Compound & Space group & Functional & Result \\
\hline
As1 Ba1 Cu1 Se3 & P$\bar{3}$, No. 147 & r2SCAN+rVV10 & unit cell volume 337.2 Å³; number of atoms in the cell 12 \\
TiVGeSi$_{3}$ & C222 & r2SCAN & unit cell volume (24 atoms) 328.1 Å³ \\
LuOF & P4/nmm & r2SCAN & unit cell volume 65.82 Å³; number of formula units Z 2 \\
CrRu$_{3}$ & Imm2 & PET-OMat-S (machine-learned potential) & unit cell volume (Z = 2) 106.4 Å³; volume per atom 13.30 Å³ \\